compound, space group, case, theory, remark, result, experiment
B4 ZnO, -, complex of a Cl-on-O substitution and a N-on-O substitution, r²SCAN, -, transition level ε(+1/0) measured from the VBM 0.27 eV, -
Li6Mn5O10, Cm, -, r²SCAN+U shifted to the HSE06 gap, -, "calculated energy difference ΔE (absorption onset minus band gap) 0.12 eV; direct optical absorption onset E_onset at 10 μm⁻¹ 2.31 eV; direct absorption coefficient at 589 nm 0.00 per μm; ideal solar cell efficiency η (thickness L = 0.5 μm, direct absorption) 12.6 %", -
Pb2CdPtO6, Cmmm, -, r²SCAN, -, reflectance at a wavelength of 450 nm 21 %; reflectance at a wavelength of 550 nm 21 %; reflectance at a wavelength of 633 nm 22 %; reflectance at a wavelength of 650 nm 22 %, -
Hf3Ti4Sn2, C2/m, -, r²SCAN, -, E_form -0.23 eV/atom, -
HfTi2PdNi3P4, #6, at the lattice parameters of HfTi2PdNi3As4, PBEsol, -, "near-Fermi-level density of states (DOS, window half-width ≈ 0.4 eV) 0.431 states/eV per atom; VRH shear modulus G 66.34 GPa; Young's modulus E in the Hill approximation 165.2 GPa; ν (Hill average) 0.245; polycrystalline P-wave velocity 5.396 km s⁻¹; polycrystalline transverse sound velocity 3.134 km s⁻¹", -
"RbLaS2 (0001)/InP (111)A, coincidence cell 3", -, -, r²SCAN+rVV10, -, interfacial work of separation 0.316 J/m2; shortest distance across the interface 3.44 Å; interface dipole Δ -1.53 eV, -
SrCaMnSe3, #63, "Cl-on-Se substitution (6-fold site), 1/18 substitution", HISS, "not the ground state; doubtful: the run may have ended in a false, metastable or unconverged electronic or spin state", net magnetic moment of the simulation cell (spin only) 31 μB; maximum site-projected spin moment 4.506 μB, -
SrCa2O3, P-3m1, -, r²SCAN, -, B/G ratio 1.50; longitudinal sound velocity vL 7.12 km s⁻¹; transverse wave speed cT 4.23 km s⁻¹; average sound speed v_avg 4.68 km s⁻¹; θD 567 K; minimum lattice thermal conductivity κ_min 1.4 W/mK, -
Ti5Si3C, #193, -, r²SCAN, -, electric field gradient Vzz at Si -4.06 ×10²¹ V/m²; Si quadrupolar asymmetry parameter ηQ 0.93; electric field gradient Vzz at C 0.29 ×10²¹ V/m²; C quadrupolar asymmetry parameter ηQ 0.00, -
Tl2PtCl6(111) surface, #225, 16.8-Å-thick slab, HSE12s, -, E_vac − E_VBM 7.79 eV, -
Sc3S4, #12, -, "r²SCAN, for the best-conducting or the mean polarisation", above a zero of ε1 at 0.93 eV that is too damped to count, lowest plasmon energy (best-conducting or mean polarization) 19.06 eV, -
VRh2Cu, P4/mmm, -, r²SCAN, -, plasma energy ħω_p 3.99 eV; Fermi-surface rms average of vF 3.98 ×10⁵ m/s; λ × ρ0 13.5 ×10⁻¹⁶ Ω m²; minimum plasma energy ħω_p 3.75 eV; Drude plasma energy (maximum over directions) 4.11 eV; ρλ product along the best axis 12.9 ×10⁻¹⁶ Ω m², -
Ag3SnSb, #11, -, r²SCAN, -, average Bader volume per Ag atom 19.0 Å3; average Bader volume per Sn atom 22.8 Å3; average Bader volume per Sb atom 27.7 Å3, -
NaH5P2O6, Cc, -, "diffusion Monte Carlo on cohesion (with LDA's fixed nodes, against r²SCAN)", -, DMC correction to the cohesive energy -0.01 eV/atom, -
K2U2VSe6, #12, -, r²SCAN+rVV10, -, a-axis hole effective mass 1.0 m_e; hole mass along the b-axis 1.9 m_e; hole effective mass mh* normal to the (001) plane 45 m_e, -
HfZr2NiIr2Al3, #38, -, r²SCAN, -, electron occupation of the 5d subshell per iridium atom 8.0; centre of gravity of the occupied Ir 5d states with respect to the Fermi energy -3.32 eV; electron occupation of the 3p subshell per aluminum atom 2.4; centre of gravity of the occupied Al 3p states with respect to the Fermi energy -3.22 eV, -
"TiSi deposited on Si (110), with As segregation", -, -, r²SCAN with HSE06 band edges, this method failed its lab check, Schottky barrier height for electrons 0.42 eV; Schottky barrier height for holes 0.70 eV, -
C16H20Co3N14O12, #2, -, r²SCAN+rVV10, -, energy above the convex hull 257 meV per atom; cohesive energy (E_coh) 4.77 eV/atom; crystallographic density Dx 2.05 g cm⁻³, -
IrAsP, #14, positive charge carriers (holes), HSE06 + spin-orbit coupling, -, thermoelectric power at 300 K and a carrier density of 1e+18 cm⁻³ 448 μV/K; thermoelectric power at 300 K and a carrier density of 1e+19 cm⁻³ 256 μV/K; thermoelectric power at 300 K and a carrier density of 1e+20 cm⁻³ 110 μV/K; thermoelectric power at 300 K and a carrier density of 1e+21 cm⁻³ 50 μV/K, -
SrAuGe2, #63, -, PET-MAD-S 1.6 (machine-learned potential), -, average volume per atom 22.9 Å^3/atom, -
kotulskite (PdTe), #194, -, r²SCAN, -, Δa/a (%) per 1% ΔV/V 0.31; relative change in cell parameter c (%) for a relative volume change of 1% 0.38, -
CsK2OsBr8, #10, -, r²SCAN+rVV10, -, average Bader charge of Cs 0.86 e; average Bader charge of K 0.85 e; average Bader charge of Os 1.14 e; average Bader charge of Br -0.46 e, -
Ga2S3, #36, -, r²SCAN, -, calculated electronic band gap 2.74 eV, Ga2S3 (Cc): band gap 2.8 eV
monoclinic Ga2O3, -, complex of a Li-on-Ga substitution and a S-on-O substitution, HSE06, Li_Ga–S_O(+6) may not be converged; S_O(+4) may not be converged; the host may rearrange around S_O(+4), Eb for Li(Ga)⁺¹ + S(O)⁺⁴ + h⁺ -> (Li(Ga)–S(O))⁺⁶ (positive means attraction) 6.09 eV, -
CaAg(SeO3)2, #15, -, r²SCAN, -, electron occupation of the 4d subshell per silver atom 9.4; Ag 4d-band center vs. VBM (occupied states) -3.25 eV; electron occupation of the 4p subshell per selenium atom 2.1; Se 4p-band center vs. VBM (occupied states) -5.28 eV; electron occupation of the 2p subshell per oxygen atom 4.9; O 2p-band center vs. VBM (occupied states) -3.17 eV, -
Al5Ga2P6As, #160, at a pressure of 4 GPa, GFN1-xTB (tight binding), -, average volume per atom 20.7 Å^3/atom, -
CrRuP, Pnma, -, r²SCAN, -, total magnetic moment per atom 0.00 Bohr magnetons per atom, -
Ti2GeWN6, P21/c, -, r²SCAN, -, crystallographic density Dx 6.84 g cm⁻³; cohesive energy (E_coh) 5.86 eV/atom; DOS at the Fermi level 0.09 per eV per atom, -
Y5AlGe2, #140, -, r²SCAN, -, absolute value of eQV_zz/h at the germanium nucleus 22.1 MHz; highest pure quadrupole resonance frequency of germanium 3.50 MHz, -
Li3P7, #19, -, r²SCAN, -, specific heat cv at 298 K 0.886 J/(g K), -
Ba2InSbSe5, #36, -, HSE06 + spin-orbit coupling, -, "undoped a-axis Seebeck coefficient at 900 K -414 μV/K; thermopower S (undoped, b direction, 900 K) -286 μV/K; thermopower S (undoped, c direction, 900 K) 353 μV/K", -
C, #227, "single vacancy, under the most favorable growth conditions for the defect", r²SCAN with HSE06 band edges, -, defect formation energy at mid-gap 5.93 eV, -